formula & symmetry & functional & result \\
\hline
intermetallic PrNiGa & Pnma & r²SCAN & interband ε2 (3 eV) 14; interband ε2 (5 eV) 7.7 \\
intermetallic Pd$_5$Cd & Cmmm & r²SCAN & interband ε2 (3 eV) 9.6; interband ε2 (5 eV) 5.1 \\
intermetallic Zr$_8$Ni$_3$Au & C222 & r²SCAN & interband ε2 (0.5 eV) 125; interband ε2 (0.75 eV) 86; interband ε2 (1 eV) 59; interband ε2 (1.25 eV) 44; interband ε2 (1.5 eV) 29; interband ε2 (2 eV) 20 \\
intermetallic BaAg$_3$Sn$_2$ & C2/m & r²SCAN & interband ε2 (3 eV) 11; interband ε2 (5 eV) 5.3 \\
SnTa3S8 & P63mc & r²SCAN & interband ε2 (3 eV) 6.8; interband ε2 (5 eV) 5.3 \\
plutonium americium oxide PuAm$_2$O$_6$ & P$\bar{3}$m1 & r²SCAN+U & interband ε2 (0.5 eV) 20; interband ε2 (0.75 eV) 4.8; interband ε2 (1 eV) 2.3; interband ε2 (1.25 eV) 3.6; interband ε2 (1.5 eV) 4.6; interband ε2 (2 eV) 1.3 \\
intermetallic Mg$_4$Ag$_2$In$_3$ & P$\bar{1}$ & r²SCAN & interband ε2 (0.5 eV) 115; interband ε2 (0.75 eV) 72; interband ε2 (1 eV) 50; interband ε2 (1.25 eV) 36; interband ε2 (1.5 eV) 26; interband ε2 (2 eV) 23 \\
calcium palladium antimonide CaPd$_2$Sb & R$\bar{3}$m & r²SCAN & interband ε2 (0.5 eV) 3.6; interband ε2 (0.75 eV) 2.8; interband ε2 (1 eV) 5.7; interband ε2 (1.25 eV) 25; interband ε2 (1.5 eV) 18; interband ε2 (2 eV) 8.0 \\
strontium platinum phosphide SrPt$_3$P & P4/nmm & r²SCAN & interband ε2 (3 eV) 11; interband ε2 (5 eV) 5.1 \\
intermetallic Sr$_3$Pt$_4$Zn$_7$ & C2/m & r²SCAN & interband ε2 (3 eV) 9.9; interband ε2 (5 eV) 4.0 \\
Ca3IrAl3Ge2 & P-62m & r²SCAN & interband ε2 (3 eV) 12; interband ε2 (5 eV) 7.2 \\
Pd3ScS4 & Pm-3n & r²SCAN & interband ε2 (3 eV) 12; interband ε2 (5 eV) 6.4 \\
Ni$_9$Ge$_2$Sb & P4/mmm & r²SCAN & interband ε2 (0.5 eV) 24; interband ε2 (0.75 eV) 30; interband ε2 (1 eV) 66; interband ε2 (1.25 eV) 68; interband ε2 (1.5 eV) 52; interband ε2 (2 eV) 24 \\
calcium palladium germanide Ca$_3$Pd$_4$Ge$_4$ & Immm & r²SCAN & interband ε2 (3 eV) 6.5; interband ε2 (5 eV) 6.2 \\
AuTi$_2$ScN & P4/mmm & r²SCAN & interband ε2 (0.5 eV) 37; interband ε2 (0.75 eV) 27; interband ε2 (1 eV) 28; interband ε2 (1.25 eV) 28; interband ε2 (1.5 eV) 27; interband ε2 (2 eV) 19 \\
intermetallic NbMn$_3$Rh$_4$ & P4/mmm & r²SCAN & interband ε2 (3 eV) 19; interband ε2 (5 eV) 12 \\
intermetallic Ca$_3$Pd$_3$Ag & Cmcm & r²SCAN & interband ε2 (0.5 eV) 46; interband ε2 (0.75 eV) 29; interband ε2 (1 eV) 36; interband ε2 (1.25 eV) 19; interband ε2 (1.5 eV) 15; interband ε2 (2 eV) 11 \\
intermetallic Hf$_2$Al$_3$ & P4/m & r²SCAN & interband ε2 (0.5 eV) 71; interband ε2 (0.75 eV) 47; interband ε2 (1 eV) 35; interband ε2 (1.25 eV) 30; interband ε2 (1.5 eV) 24; interband ε2 (2 eV) 23 \\
intermetallic Sc$_3$Pd$_3$Zn$_2$ & P6$_3$/mcm & r²SCAN & interband ε2 (3 eV) 10; interband ε2 (5 eV) 7.9 \\
intermetallic Y$_3$Ni$_6$Sn$_5$ & Immm & r²SCAN & interband ε2 (3 eV) 12; interband ε2 (5 eV) 9.6 \\
HfTi2NbN4 & P2/m & r²SCAN & interband ε2 (0.5 eV) 108; interband ε2 (0.75 eV) 40; interband ε2 (1 eV) 16; interband ε2 (1.25 eV) 9.7; interband ε2 (1.5 eV) 6.9; interband ε2 (2 eV) 3.1 \\
yttrium scandium arsenide YScAs & I4/mmm & r²SCAN & interband ε2 (3 eV) 9.9; interband ε2 (5 eV) 8.7 \\
intermetallic LaMgAgGa & F$\bar{4}$3m & r²SCAN & interband ε2 (0.5 eV) 6.7; interband ε2 (0.75 eV) 14; interband ε2 (1 eV) 23; interband ε2 (1.25 eV) 27; interband ε2 (1.5 eV) 34; interband ε2 (2 eV) 20 \\
barium niobium vanadium oxide BaNbV$_2$O$_8$ & P$\bar{3}$m1 & r²SCAN+U & interband ε2 (0.5 eV) 5.6; interband ε2 (0.75 eV) 6.4; interband ε2 (1 eV) 4.1; interband ε2 (1.25 eV) 1.3; interband ε2 (1.5 eV) 0.42; interband ε2 (2 eV) 0.13 \\